First-principles data

According to optPBE-vdW, C₂BiSbO₆ (R3m) has a theoretical band gap of 1.71 eV.
At the HSE06 level, YV₃O₉ (P2₁/m) shows a theoretical band gap of 4.15 eV.
According to r2SCAN+D3(BJ), C₁₀H₆In₂F₄N₄ (C2/m) has a theoretical band gap of 3.50 eV.
At the r2SCAN level, Ti₂Pd (Cmcm) shows a theoretical band gap of 0.00 eV.
At the r2SCAN level, Li₂InAlSe₂S₂ (C2) shows a theoretical band gap of 2.35 eV.
At the PBEsol+SOC level, V₂W₃Sn (Cmmm) shows a theoretical band gap of 0.00 eV.
According to DD-RSH-CAM with spin-orbit coupling, BeAl2GeN4 (Pmn21) has a theoretical band gap of 6.02 eV.
At the HSE06 level, YNiSb (F4̄3m) shows a theoretical band gap of 0.44 eV.
At the HSE06 level, Ni₃AlO₆ (P3̄m1) shows a theoretical band gap of 0.00 eV.
At the DD-RSH-CAM with spin-orbit coupling level, Cu3In2AlO6 (C2/m) shows a theoretical band gap of 2.91 eV.
According to HSE06, ZrTiZn₄ (F4̄3m) has a theoretical band gap of 0.00 eV.
At the HISS level, ScRhAu₂ (P4/mmm) shows a theoretical band gap of 0.00 eV.
According to HSE06+D3, Bi₄Te₄SeS (P2/m) (-2.25% uniaxial strain along [010], other dimensions held) has a theoretical band gap of 0.72 eV.
According to HSE06, thallium carbodiimide (P1̄) has a theoretical band gap of 2.11 eV.
According to HSE06, Sr₂MnO₂Cl₂ (I4/mmm) (+1.6% uniaxial strain along [001]) has a theoretical band gap of 1.30 eV.
At the HSE06 level, Y₂AgGaO₅ (P31m) shows a theoretical band gap of 3.84 eV.